Simulation summary

| crystal | symmetry | method | energy above the convex hull [meV atom⁻¹] | cohesive energy E_c [eV per atom] | electronic density of states at the Fermi level N(E_F) [per eV per atom] | bare electronic specific heat coefficient γ [mJ/(mol K²)] | ρ [g cm⁻³] |
|---|---|---|---|---|---|---|---|
| CaTi4Se8 | R-3m, No. 166 | r2SCAN | 11 | 4.63 | 0.52 | 16.0 | 4.53 |
| MgRuGe | P4/nmm | r2SCAN | 0.0 | 4.33 | 0.31 | 2.19 | 6.36 |